Calculated properties

At the GGA-PBEsol level, Pd$_{2}$Pt$_{2}$Ni$_{3}$ (Cmmm, no. 65) shows a unit cell volume of 187.3 Å³, a number of formula units Z of 2 and a volume per atom of 13.38 Å³.

According to r²SCAN, KOsO$_{3}$ (R$\bar{3}$, no. 148) has a conventional cell volume (hexagonal axes) of 444.9 Å³ and a number of atoms in the cell of 30.

At the r²SCAN level, L10 CoNi (P4/mmm, no. 123) shows a conventional cell volume of 21.24 Å³ and a number of formula units Z of 1.

At the GGA-PBEsol level, LiAgAlGaS4 (I-4) shows a volume of the unit cell of 323.7 Å³ and a number of atoms in the cell of 16.

According to PET-OMat-S (machine-learned potential), CsVTe$_{3}$ (C222$_{1}$, no. 20) has a cell volume (20 atoms) of 743.0 Å³.

According to OFR2, AuInSn$_{2}$ (P4mm, no. 99) has a cell volume (Z = 1) of 93.85 Å³.

According to optPBE-vdW, Ba$_{4}$SnGeBi$_{4}$ (Cm, no. 8) has a unit cell volume of 785.8 Å³ and a number of atoms in the cell of 20.

At the r²SCAN+rVV10 level, Cs$_{4}$Ge(P$_{2}$S$_{6}$)$_{2}$ (C2/c, no. 15) shows a unit cell volume of 2452 Å³, a number of formula units Z of 4 and a volume per atom of 29.19 Å³.

At the r²SCAN level, Cu$_{2}$RuO$_{4}$ (P$\bar{1}$, no. 2) shows a unit cell volume (Z = 1) of 78.12 Å³.

According to GGA-PBEsol, CuGaS2 (P3m1) has a cell volume (Z = 1) of 73.99 Å³.

According to GAM, Ba4InGa5Si2 (Imm2) has a volume of the conventional unit cell of 737.0 Å³, a number of formula units Z of 2 and a volume per atom of 30.71 Å³.

According to GGA-PBEsol, rock-salt CrN (Fm$\bar{3}$m, no. 225) (remark: not the ground state) has a unit-cell volume (Z = 4) of 66.55 Å³.